{"compound": "VB2", "space_group": "R-3m", "method": "mBEEF", "unit cell volume (hexagonal axes) [Å³]": 148.2, "number of atoms in the cell": 18, "volume per atom [Å³]": 8.233}